Calculated properties

At the Stillinger-Weber (force field) level, trigonal Cd2HgS3 (space group P3m1, no. 156) shows a volume of the unit cell of 149.6 Å³ and a number of formula units Z of 1.
At the PET-OMat-S (machine-learned potential) level, ZrW2O8 (space group C2/m) shows a unit cell volume of 404.4 Å³ and a number of atoms in the cell of 22.
At the DFT-r2SCAN level, hexagonal Al5C3N (space group P63/mmc, no. 194) shows a unit cell volume (18 atoms) of 199.6 Å³ and a volume per atom of 11.09 Å³.
At the HSE06+D3 level, orthorhombic Sr2SnSe5 (space group P21212, no. 18) shows a cell volume V (Z = 8) of 1643 Å³.
At the DFT-r2SCAN level, YZr3N4 (space group C2/m) shows a unit-cell volume (Z = 2) of 201.3 Å³.
At the DFT-r2SCAN level, orthorhombic LiZn2BO4 (space group Pnma, no. 62) shows a cell volume (32 atoms) of 309.1 Å³.
At the DFT-PBEsol level, tetragonal ZrTiCuIn (space group P4mm, no. 99) shows a conventional cell volume of 69.99 Å³ and a number of formula units Z of 1.
According to PBEsol+D3(BJ), chalcopyrite ZnSnAs2 (space group I-42d) has a unit cell volume of 387.8 Å³ and a number of atoms in the cell of 16.
According to DFT-r2SCAN, monoclinic SrCaAl2Si2O8F2 (space group C2, no. 5) has a conventional cell volume of 354.8 Å³ and a number of atoms in the cell of 32.
At the SevenNet-0 (machine-learned potential) level, Ag4Cu3 (space group C2/m) shows a unit cell volume of 215.9 Å³, a number of atoms in the cell of 14 and a volume per atom of 15.42 Å³.
At the r2SCAN+rVV10 level, monoclinic Cs4AgAuI2 (space group P2/m, no. 10) shows a unit-cell volume of 420.8 Å³, a number of atoms in the cell of 8 and a volume per atom of 52.60 Å³.
According to DFT-HSE06, Mg4Zn2As3N9 (space group Cmc21) has a cell volume of 848.9 Å³ and a number of formula units Z of 4.